Sc₂FeCu in P4/mmm
functional: r²SCAN with spin–orbit coupling
anisotropy constant K: -0.98 MJ/m³
magnetocrystalline anisotropy (MCA): -0.41 meV per magnetic atom
magnetic polarization J (spin only): 0.23 T

FeIF₃ in P2₁/c
functional: r²SCAN with spin–orbit coupling
anisotropy constant K: 1.09 MJ/m³
magnetocrystalline anisotropy (MCA): 0.73 meV per magnetic atom

V12As7 in P-6
functional: r²SCAN with spin–orbit coupling
anisotropy constant K: 0.071 MJ/m³
magnetocrystalline anisotropy (MCA): 0.010 meV per magnetic atom

MgZn₂MnS₄ in I4̄2m
functional: r²SCAN with spin–orbit coupling
anisotropy constant K: 0.025 MJ/m³
magnetocrystalline anisotropy (MCA): 0.026 meV per magnetic atom

CrPd₄Au in C2/m
functional: r²SCAN with spin–orbit coupling
anisotropy constant K: 1.29 MJ/m³
magnetocrystalline anisotropy (MCA): 0.73 meV per magnetic atom

Co3Rh2 in C2/m
functional: r²SCAN with spin–orbit coupling
anisotropy constant K: 0.83 MJ/m³
μ₀H_K: 1.4 T
magnetic hardness parameter: 0.69
upper limit of the energy product: 437 kJ/m³
magnetic polarization J (spin only): 1.48 T

Mn₂Ni₃As in R3̄m
functional: r²SCAN with spin–orbit coupling
anisotropy constant K: -0.69 MJ/m³
magnetocrystalline anisotropy (MCA): -0.16 meV per magnetic atom
magnetic polarization J (spin only): 1.42 T

NbMnRuSn in F4̄3m
functional: r²SCAN with spin–orbit coupling
anisotropy constant K: -0.88 MJ/m³
magnetocrystalline anisotropy (MCA): -0.36 meV per magnetic atom